With DFT-PBE, we obtain for BaRh4B4 [P4_2/n] a magnetic moment of 0.00 μB/formula unit.
With DFT-r2SCAN, we obtain for Sb2O5 [Fdd2] a magnetic moment of 0.00 μB per formula unit.
With DFT-r2SCAN, we obtain for Mg5PtV12O36 [C2/m] a magnetic moment of 0.00 μB/formula unit.
Calculations on Zr2GaN [P6_3/mmc] with DFT-PBE yield a net magnetisation per formula unit of 0.00 μB.
Calculations on LiTi6C5O2 [R-3m] with DFT-r2SCAN yield a total spin moment of 0.00 μB/formula unit.
Calculations on RbAg5Se3 [P4/nbm] with DFT-r2SCAN yield a net magnetisation per formula unit of 0.00 μB.
Calculations on K3TeCl [Pnma] with r2SCAN+rVV10 yield a magnetic moment of 0.00 μB/formula unit.
With DFT-PBEsol, we obtain for ScZrN2 [Cmmm] a total magnetic moment of 0.00 μB per formula unit.
With DFT-r2SCAN, we obtain for CrB4 [Immm] a total spin moment per formula unit of 0.00 μB.
Calculations on Rb4Ni3Cl10 [I4/mmm] with DFT-r2SCAN yield a net magnetisation per formula unit of 0.00 μB.
Calculations on Mn3NiAl4 [Pmmm] with DFT-r2SCAN (remark: other calculations of this phase find no net moment) yield a total magnetic moment of 9.43 μB per formula unit.
With DFT-PBE, we obtain for Co2In2Al [Cmce] (remark: another spin order may be lower) a total magnetic moment of 1.31 μB per formula unit.